[vdW-DF3-opt2] HgSn (Pm3̄m): unit cell volume (Z = 1) = 51.24 Å³, volume per atom = 25.62 Å³
[AM05] stishovite (SiO₂): unit cell volume = 47.43 Å³, number of atoms in the cell = 6
[PBE+D3(BJ)] BiVAs2Cl2 (P-6m2): unit cell volume (6 atoms) = 126.4 Å³
[PBE] ordered Ge₀.₂₅Si₀.₇₅ (P2₁/m): unit cell volume = 169.9 Å³, number of atoms in the cell = 8, volume per atom = 21.24 Å³
[r²SCAN+rVV10] AgGaSiTe₄ (I4̄): unit cell volume = 433.9 Å³, number of formula units Z = 2
[LAK] Mg₂Ge (P6̄2m): unit cell volume = 180.0 Å³, number of formula units Z = 3
[MACE-MPA-0 (machine-learned potential)] Heusler MnFe₂Si: unit cell volume = 173.7 Å³, number of atoms in the cell = 16
[MS0] Sc₂SnTe (R3m): unit cell volume (hexagonal axes, 12 atoms) = 312.4 Å³